formula & symmetry & method & result \\
\hline
trigonal Pr2CuGa3 & P3m1 & DFT (r2SCAN) & cell volume V 133.0 Å³; number of atoms in the cell 6 \\
tetragonal Ir4Rh5Ni & P4/mmm & MACE-MPA-0 (machine-learned potential) & unit cell volume 139.7 Å³; number of formula units Z 1 \\
orthorhombic CoBe3Al2 & Pmna & DFT (r2SCAN) & unit cell volume (Z = 2) 123.5 Å³ \\
BeGa2Te2 & Pnna & r²SCAN+rVV10 & conventional cell volume 517.6 Å³; number of formula units Z 4 \\